Calculated properties

[r²SCAN's bands fitted to HSE06's (with spin-orbit coupling)] AcP (actinium phosphide) (Fm-3m, #225), temperature: 900, bands: hse06, carriers: electrons, doping: 19: HSE06+SOC band gap of the bands used = 0.48 eV
[r²SCAN's bands fitted to HSE06's (with spin-orbit coupling)] schafarzikite-type ZnSb2O4: HSE06+SOC band gap of the bands used = 3.68 eV
[r²SCAN's bands fitted to HSE06's (with spin-orbit coupling)] ZnGaAlGeN4 (I-4, #82), temperature: 600, bands: hse06, carriers: holes, doping: 21: HSE06+SOC band gap of the bands used = 3.55 eV
[r²SCAN's bands fitted to HSE06's (with spin-orbit coupling)] orthorhombic Zr3N4: HSE06+SOC band gap of the bands used = 2.00 eV